Computed values

| compound | space group | method | ΔE$_{f}$ [eV atom⁻¹] |
|---|---|---|---|
| TlBa$_{2}$PbTi$_{2}$Nb$_{2}$O$_{12}$ | P$\bar{4}$m2, no. 115 | r2SCAN meta-GGA | -2.85 |